DFT results

Zr18Mo8NiSi (space group P-6m2)
functional: r²SCAN
elastic shear modulus: 41 GPa
tensile modulus: 112 GPa

SrPdZnSb2 (space group P4/nmm)
functional: r²SCAN
elastic shear modulus: 19.9 GPa
tensile modulus: 54.2 GPa
Poisson's coefficient ν: 0.36
calculated density: 6.89 g/cm^3
modulus of hydrostatic compression: 65.3 GPa
universal anisotropy index A^U: 0.50

SrGa2O4 (space group I-42d)
functional: r²SCAN
elastic shear modulus: 40.5 GPa
tensile modulus: 107 GPa
Poisson's coefficient ν: 0.33
calculated density: 5.16 g/cm^3
modulus of hydrostatic compression: 102 GPa
universal anisotropy index A^U: 0.12

Sr2YRhO6 (space group P21/c)
functional: r²SCAN
elastic shear modulus: 60.5 GPa
tensile modulus: 160 GPa
Poisson's coefficient ν: 0.32
calculated density: 5.65 g/cm^3
modulus of hydrostatic compression: 148 GPa
universal anisotropy index A^U: 0.25

CaNiMnO4 (space group Pmc21)
functional: r²SCAN+U
elastic shear modulus: 101 GPa
tensile modulus: 255 GPa

Ag2Cu3F8 (space group C2/m)
functional: r²SCAN
elastic shear modulus: 7.7 GPa
tensile modulus: 21.8 GPa
Poisson's coefficient ν: 0.41
calculated density: 5.21 g/cm^3
modulus of hydrostatic compression: 30.6 GPa
universal anisotropy index A^U: 12

MoIr3 (space group P63/mmc)
functional: r²SCAN
elastic shear modulus: 203 GPa
tensile modulus: 514 GPa
Poisson's coefficient ν: 0.27
calculated density: 19.4 g/cm^3
modulus of hydrostatic compression: 366 GPa
universal anisotropy index A^U: 0.09

ordered Sr0.5Ca0.5Bi2 (space group Pm)
functional: r²SCAN+rVV10
elastic shear modulus: 19.9 GPa
tensile modulus: 50.9 GPa
Poisson's coefficient ν: 0.28
calculated density: 8.34 g/cm^3
modulus of hydrostatic compression: 36.3 GPa
universal anisotropy index A^U: 0.77

YPt8 (space group I4/mmm)
functional: r²SCAN
elastic shear modulus: 76.0 GPa
tensile modulus: 205 GPa
Poisson's coefficient ν: 0.35
calculated density: 18.9 g/cm^3
modulus of hydrostatic compression: 227 GPa
universal anisotropy index A^U: 0.46

Sc2ZrGaC (space group P4/mmm)
functional: r²SCAN
elastic shear modulus: 96.3 GPa
tensile modulus: 228 GPa
Poisson's coefficient ν: 0.18
calculated density: 4.89 g/cm^3
modulus of hydrostatic compression: 119 GPa
universal anisotropy index A^U: 0.15

Y3Ni2Zn4 (space group C2/m)
functional: r²SCAN
elastic shear modulus: 23.4 GPa
tensile modulus: 64.0 GPa
Poisson's coefficient ν: 0.37
calculated density: 6.32 g/cm^3
modulus of hydrostatic compression: 74.6 GPa
universal anisotropy index A^U: 0.44

CrIr4CuGa2 (space group P4/mmm)
functional: r²SCAN
elastic shear modulus: 104 GPa
tensile modulus: 276 GPa
Poisson's coefficient ν: 0.32
calculated density: 15.8 g/cm^3
modulus of hydrostatic compression: 255 GPa
universal anisotropy index A^U: 0.92

Ac2NCl3 (space group Ibam)
functional: r²SCAN+rVV10
elastic shear modulus: 16.8 GPa
tensile modulus: 44.4 GPa
Poisson's coefficient ν: 0.32
calculated density: 6.02 g/cm^3
modulus of hydrostatic compression: 39.1 GPa
universal anisotropy index A^U: 1.2

Ag7VF12 (space group R-3)
functional: r²SCAN
elastic shear modulus: 4.1 GPa
tensile modulus: 11.9 GPa
Poisson's coefficient ν: 0.45
calculated density: 5.71 g/cm^3
modulus of hydrostatic compression: 39.4 GPa
universal anisotropy index A^U: 9.0

SrAs2O6 (space group P63/mcm)
functional: r²SCAN+rVV10
elastic shear modulus: 64 GPa
tensile modulus: 165 GPa

ScRh4Si2 (space group Pnma)
functional: r²SCAN
elastic shear modulus: 79.4 GPa
tensile modulus: 212 GPa
Poisson's coefficient ν: 0.34
calculated density: 8.66 g/cm^3
modulus of hydrostatic compression: 217 GPa
universal anisotropy index A^U: 0.53